Crystal  Symmetry  Functional  AgZnInTe₃–AgZnInSe₃ mixing energy (Cm endmembers as reference) [meV/atom]
Ag2Zn2In2Te3Se3  P1  HISS  13.45